Computed values

## CsCuGeSe3 (space group P2221)
Boltzmann equation in r²SCAN results
wave-like tunneling fraction of the lattice thermal conductivity at 300 K calculated with r2SCAN: 10 %
ratio of largest to smallest principal lattice thermal conductivity at 300 K from the phonon Boltzmann equation at the r²SCAN level: 1.72
lattice thermal conductivity along the least conductive direction at 300 K (BTE, r2SCAN): 0.89 W/m-K
average frequency-normalised phonon broadening at 300 K at the r2SCAN level: 3.0 %
orientation-averaged phonon thermal conductivity at 300 K from r²SCAN Boltzmann transport calculations: 1.26 W/m-K

## ordered MgSe0.8S0.2 (space group Immm, No. 71)
Boltzmann equation in r²SCAN results
wave-like tunneling fraction of the lattice thermal conductivity at 300 K calculated with r2SCAN: 6.33 %
ratio of largest to smallest principal lattice thermal conductivity at 300 K from the phonon Boltzmann equation at the r²SCAN level: 1.25
lattice thermal conductivity along the least conductive direction at 300 K (BTE, r2SCAN): 5.16 W/m-K
average frequency-normalised phonon broadening at 300 K at the r2SCAN level: 3.3 %
orientation-averaged phonon thermal conductivity at 300 K from r²SCAN Boltzmann transport calculations: 5.74 W/m-K